Calculated properties

At the r2SCAN+rVV10 level, tetragonal CsK2SiF7 [P4/mbm] shows a cell volume of 340.6 Å³ and a number of formula units Z of 2.
At the PET-OMAD-S (machine-learned potential) level, tetragonal Hf3TiIn2Al2 [I4mm] shows a cell volume of 304.3 Å³, a number of atoms in the cell of 16 and a volume per atom of 19.02 Å³.
According to PET-OMAD-S (machine-learned potential), tetragonal niobium arsenide (NbAs) [I4_1md] has a cell volume of 137.7 Å³ and a number of atoms in the cell of 8.
According to PBEsol, monoclinic zirconium diselenide (ZrSe2) [P2_1/c] has a cell volume of 271.8 Å³ and a number of atoms in the cell of 12.
According to r2SCAN, Y3Pd3Cu [Imm2] has a cell volume of 297.2 Å³ and a number of atoms in the cell of 14.
According to r2SCAN+rVV10, monoclinic TlBiP2S6 [P2_1] has a cell volume of 476.4 Å³, a number of atoms in the cell of 20 and a volume per atom of 23.82 Å³.
According to PBEsol, monoclinic Sc2GaO3(BO3) [C2/m] has a cell volume (Z = 4) of 445.2 Å³.
According to r2SCAN+U, trigonal KCuRh2O4 [P-3m1] has a cell volume of 97.60 Å³, a number of atoms in the cell of 8 and a volume per atom of 12.20 Å³.